Simulation summary

HgSb2 (space group P-3m1, trigonal) | WC | cell volume: 80.98 Å³ | number of formula units Z: 1 | volume per atom: 26.99 Å³
LiZnP (space group F-43m) | PET-OMAD-S (machine-learned potential) | cell volume (12 atoms): 182.4 Å³
CGeSn (space group I-4m2, tetragonal) | PET-OMAD-S (machine-learned potential) | cell volume (Z = 4): 219.1 Å³ | volume per atom: 18.26 Å³
B4Ge (space group Cm) | MACE-MPA-0 (machine-learned potential) | cell volume (30 atoms): 295.3 Å³
GdCuAl4Ge2 (space group R-3m) | DFT-PBEsol | cell volume (hexagonal axes): 447.6 Å³ | number of atoms in the cell: 24
NaO2Y (space group R-3m, rhombohedral) | DFT-PBEsol | cell volume (hexagonal axes): 164.8 Å³ | number of atoms in the cell: 12
Hf2NSc (space group P63/mmc, hexagonal) | hybrid DFT (HSE06) | cell volume: 141.8 Å³ | number of formula units Z: 2
GaLi3 (space group Fm-3m, cubic) | DFT-PBE | cell volume (Z = 4): 259.9 Å³
CuIn2Te4 (space group I-4) | MACE-MPA-0 (machine-learned potential) | cell volume (Z = 2): 472.7 Å³
Ta2Ti2C3 (space group R3m) | optPBE-vdW | cell volume (hexagonal axes): 255.0 Å³ | number of atoms in the cell: 21
Al7Bi2P3Sb2 (space group R3m, rhombohedral) | DFT-PBEsol | cell volume (hexagonal axes): 1086 Å³ | number of atoms in the cell: 42
Hg2Ga2S3Te (space group Pm) | DFT (LDA) | cell volume: 182.9 Å³ | number of formula units Z: 1
F7RhSn (space group Pnna, orthorhombic) | DFT (r2SCAN) | cell volume (36 atoms): 522.7 Å³
GeMnO4 (space group Cmmm, orthorhombic) | DFT (LDA) (remark: not the ground state) | cell volume: 108.8 Å³ | number of formula units Z: 2 | volume per atom: 9.066 Å³
CaS3Zr (space group R-3, rhombohedral) | r²SCAN+rVV10 | cell volume (hexagonal axes, 30 atoms): 710.1 Å³
AlFeGe (space group P4/nmm, tetragonal) | DFT (r2SCAN) | cell volume (Z = 2): 84.54 Å³